Calculated properties

According to G₀W₀@r²SCAN (with r²SCAN's spin-orbit coupling added), NbSe₂S₂ (P1̄) has a computed least direct gap by G0W0 with spin-orbit coupling of 1.63 eV and a computed excess of the least direct gap over the band gap by G0W0 with spin-orbit coupling of 0.52 eV. At the G₀W₀@r²SCAN (with r²SCAN's spin-orbit coupling added) level, Cs₂TlF₅ (P4/mmm) shows a computed least direct gap by G0W0 with spin-orbit coupling of 6.82 eV and a computed excess of the least direct gap over the band gap by G0W0 with spin-orbit coupling of 0.01 eV. According to G₀W₀@r²SCAN (with r²SCAN's spin-orbit coupling added), CsGeSbCl₆ (R3) has a computed least direct gap by G0W0 with spin-orbit coupling of 3.63 eV and a computed excess of the least direct gap over the band gap by G0W0 with spin-orbit coupling of 0.01 eV. At the G₀W₀@r²SCAN (with r²SCAN's spin-orbit coupling added) level, Hg₂P₂O₇·2H₂O (P1̄) shows a computed least direct gap by G0W0 with spin-orbit coupling of 4.71 eV and a computed excess of the least direct gap over the band gap by G0W0 with spin-orbit coupling of 0.10 eV. According to G₀W₀@r²SCAN (without spin-orbit coupling, for such light atoms), KF₃ (P4/mbm) has a computed least direct gap by G0W0 with spin-orbit coupling of 6.79 eV and a computed excess of the least direct gap over the band gap by G0W0 with spin-orbit coupling of 0.00 eV. At the G₀W₀@r²SCAN (with r²SCAN's spin-orbit coupling added) level, germylrubidium (RbGeH₃) (P2₁/m) shows a computed least direct gap by G0W0 with spin-orbit coupling of 4.56 eV and a computed excess of the least direct gap over the band gap by G0W0 with spin-orbit coupling of 0.10 eV. At the G₀W₀@r²SCAN (with r²SCAN's spin-orbit coupling added) level, Sr₂HgF₆ (P3̄m1) shows a computed least direct gap by G0W0 with spin-orbit coupling of 5.54 eV and a computed excess of the least direct gap over the band gap by G0W0 with spin-orbit coupling of 0.17 eV. At the G₀W₀@r²SCAN (with r²SCAN's spin-orbit coupling added) level, Cs₂LiLaI₆ (I4/m) shows a computed least direct gap by G0W0 with spin-orbit coupling of 5.25 eV and a computed excess of the least direct gap over the band gap by G0W0 with spin-orbit coupling of 0.00 eV. According to G₀W₀@r²SCAN (with r²SCAN's spin-orbit coupling added), CsLi(N3)2 (I-42d) has a computed least direct gap by G0W0 with spin-orbit coupling of 8.26 eV and a computed excess of the least direct gap over the band gap by G0W0 with spin-orbit coupling of 0.08 eV. According to G₀W₀@r²SCAN (with r²SCAN's spin-orbit coupling added), lead tellurite (PbTeO₃) (P2₁/m) has a computed least direct gap by G0W0 with spin-orbit coupling of 3.92 eV and a computed excess of the least direct gap over the band gap by G0W0 with spin-orbit coupling of 0.31 eV. According to G₀W₀@r²SCAN (with r²SCAN's spin-orbit coupling added), double perovskite Cs₂KBiF₆ has a computed least direct gap by G0W0 with spin-orbit coupling of 7.27 eV and a computed excess of the least direct gap over the band gap by G0W0 with spin-orbit coupling of 0.00 eV. At the G₀W₀@r²SCAN (with r²SCAN's spin-orbit coupling added) level, tungsten dichloride dioxide (WO₂Cl₂) (Fmm2) shows a computed least direct gap by G0W0 with spin-orbit coupling of 4.26 eV and a computed excess of the least direct gap over the band gap by G0W0 with spin-orbit coupling of 0.20 eV. According to G₀W₀@r²SCAN (with r²SCAN's spin-orbit coupling added), CsSbO₂ (C2/c) has a computed least direct gap by G0W0 with spin-orbit coupling of 4.41 eV and a computed excess of the least direct gap over the band gap by G0W0 with spin-orbit coupling of 0.02 eV. According to G₀W₀@r²SCAN (with r²SCAN's spin-orbit coupling added), Li2HgOCl2 (Cmc21) has a computed least direct gap by G0W0 with spin-orbit coupling of 5.78 eV and a computed excess of the least direct gap over the band gap by G0W0 with spin-orbit coupling of 0.12 eV. At the G₀W₀@r²SCAN (with r²SCAN's spin-orbit coupling added) level, barium hexaselenohypodiphosphate (Ba₂P₂Se₆) (P2₁/c) shows a computed least direct gap by G0W0 with spin-orbit coupling of 3.80 eV and a computed excess of the least direct gap over the band gap by G0W0 with spin-orbit coupling of 0.13 eV. At the G₀W₀@r²SCAN (with r²SCAN's spin-orbit coupling added) level, SrCaTi2O6 (Pmc21) shows a computed least direct gap by G0W0 with spin-orbit coupling of 4.21 eV and a computed excess of the least direct gap over the band gap by G0W0 with spin-orbit coupling of 0.04 eV. According to G₀W₀@r²SCAN (with r²SCAN's spin-orbit coupling added), BaCdO2 (Cmcm) has a computed least direct gap by G0W0 with spin-orbit coupling of 3.01 eV and a computed excess of the least direct gap over the band gap by G0W0 with spin-orbit coupling of 0.30 eV. At the G₀W₀@r²SCAN (with r²SCAN's spin-orbit coupling added) level, InGaS₃ (R3m) shows a computed least direct gap by G0W0 with spin-orbit coupling of 2.76 eV and a computed excess of the least direct gap over the band gap by G0W0 with spin-orbit coupling of 0.15 eV. At the G₀W₀@r²SCAN (with r²SCAN's spin-orbit coupling added) level, Ga₂IBr (Amm2) shows a computed least direct gap by G0W0 with spin-orbit coupling of 2.28 eV and a computed excess of the least direct gap over the band gap by G0W0 with spin-orbit coupling of 0.12 eV. According to G₀W₀@r²SCAN (with r²SCAN's spin-orbit coupling added), BaSnS₂ (R3̄m) has a computed least direct gap by G0W0 with spin-orbit coupling of 2.19 eV and a computed excess of the least direct gap over the band gap by G0W0 with spin-orbit coupling of 0.03 eV. At the G₀W₀@r²SCAN (with r²SCAN's spin-orbit coupling added) level, LuInSe₂ (R3̄m) shows a computed least direct gap by G0W0 with spin-orbit coupling of 2.41 eV and a computed excess of the least direct gap over the band gap by G0W0 with spin-orbit coupling of 1.16 eV. According to G₀W₀@r²SCAN (with r²SCAN's spin-orbit coupling added), alpha-lead tin fluoride has a computed least direct gap by G0W0 with spin-orbit coupling of 5.32 eV and a computed excess of the least direct gap over the band gap by G0W0 with spin-orbit coupling of 0.12 eV. According to G₀W₀@r²SCAN (with r²SCAN's spin-orbit coupling added), Cs2I5Br (Cm) has a computed least direct gap by G0W0 with spin-orbit coupling of 3.11 eV and a computed excess of the least direct gap over the band gap by G0W0 with spin-orbit coupling of 0.02 eV. According to G₀W₀@r²SCAN (with r²SCAN's spin-orbit coupling added), Cs₂AgBi (Cmcm) has a computed least direct gap by G0W0 with spin-orbit coupling of 1.76 eV and a computed excess of the least direct gap over the band gap by G0W0 with spin-orbit coupling of 0.19 eV. At the G₀W₀@r²SCAN (without spin-orbit coupling, for such light atoms) level, Na2SO3 (P-3) shows a computed least direct gap by G0W0 with spin-orbit coupling of 8.70 eV and a computed excess of the least direct gap over the band gap by G0W0 with spin-orbit coupling of 0.22 eV. According to G₀W₀@r²SCAN (with r²SCAN's spin-orbit coupling added), NaInI4 (I-4) has a computed least direct gap by G0W0 with spin-orbit coupling of 4.38 eV and a computed excess of the least direct gap over the band gap by G0W0 with spin-orbit coupling of 0.00 eV. At the G₀W₀@r²SCAN (with r²SCAN's spin-orbit coupling added) level, PbPdF₆ (R3̄) shows a computed least direct gap by G0W0 with spin-orbit coupling of 4.60 eV and a computed excess of the least direct gap over the band gap by G0W0 with spin-orbit coupling of 0.36 eV.